First-principles data

compound & symmetry & functional & result \\
\hline
Ga2AlAs2Sb & I-4m2 & PBEsol+D3(BJ) & cell volume V 288.7 Å³; number of formula units Z 2 \\
hexagonal Ag$_2$Te & #194 & DFT (r2SCAN) & cell volume 152.6 Å³; number of atoms in the cell 6 \\
orthorhombic Li$_3$Se$_2$TaTe$_2$ & #35 & PET-OMat-S (machine-learned potential) & unit cell volume (Z = 2) 542.0 Å³; volume per atom 33.87 Å³ \\
monoclinic F$_6$LiMgNaSr & #4 & DFT (r2SCAN) & cell volume (20 atoms) 236.2 Å³; volume per atom 11.81 Å³ \\
cubic AlGeNa & #216 & DFT (LDA) & unit cell volume (12 atoms) 243.7 Å³; volume per atom 20.30 Å³ \\
tetragonal CaFeLaO$_4$ & #129 & hybrid DFT (HSE06) & cell volume 182.4 Å³; number of formula units Z 2 \\
monoclinic As$_5$Ga$_6$N$_2$Sb & #8 & DFT (r2SCAN) & volume of the conventional unit cell 557.5 Å³; number of formula units Z 2 \\
SrRhAgGe & P4/nmm & DFT (r2SCAN) & unit cell volume 182.9 Å³; number of formula units Z 2 \\
PtAgCu2 & Pmm2 & EAM (force field) & volume of the conventional unit cell (Z = 1) 54.41 Å³; volume per atom 13.60 Å³ \\
CuAl & P-6m2 & DFT (r2SCAN) & unit cell volume (2 atoms) 30.98 Å³ \\
orthorhombic BN$_3$TaZr$_3$ & #63 & DFT (r2SCAN) & cell volume V (Z = 4) 380.2 Å³ \\
orthorhombic Fe$_8$NiO$_{16}$Zn$_3$ & #25 & PBE+U & unit cell volume 310.8 Å³; number of atoms in the cell 28; volume per atom 11.10 Å³ \\
monoclinic Mg$_2$N$_6$TaZr$_3$ & #12 & DFT (r2SCAN) & volume of the conventional unit cell 268.6 Å³; number of formula units Z 2; volume per atom 11.19 Å³ \\
TiNiAl2 & P4/mmm & DFT (LDA) & volume of the unit cell (Z = 1) 53.38 Å³; volume per atom 13.35 Å³ \\
AuAg2Br3 & Cmcm & vdW-DF-C09 & cell volume V (24 atoms) 568.3 Å³ \\
orthorhombic Ag$_2$AuBa$_3$Mg$_6$Pt$_3$ & #42 & hybrid DFT (HSE06) & volume of the conventional unit cell (Z = 4) 1483 Å³; volume per atom 24.72 Å³ \\
tetragonal BrFeMn$_2$O$_4$ & #129 & DFT-PBE & volume of the unit cell (16 atoms) 274.1 Å³; volume per atom 17.13 Å³ \\
tetragonal HfS$_4$Si$_4$Zr$_3$ & #107 & DFT-PBEsol & cell volume V 395.5 Å³; number of formula units Z 2 \\
tetragonal CaGa$_2$Se$_4$ & #82 & PW91 & volume of the unit cell (Z = 2) 381.1 Å³; volume per atom 27.22 Å³ \\
La2MgAl2O7 & P-421m & DFT (r2SCAN) & cell volume V (Z = 2) 333.1 Å³ \\
hexagonal BPt$_2$ & #194 & OFR2 & cell volume V 76.10 Å³; number of atoms in the cell 6 \\
triclinic ordered Hf$_{0.5}$Ti$_{0.5}$ZrO & #1 & hybrid DFT (HSE06) & cell volume V (12 atoms) 177.4 Å³ \\
tetragonal GaLaNi & #129 & DFT-PBEsol & unit cell volume 123.1 Å³; number of atoms in the cell 6 \\
hexagonal AgSn & #194 & WC & conventional cell volume (Z = 2) 90.09 Å³ \\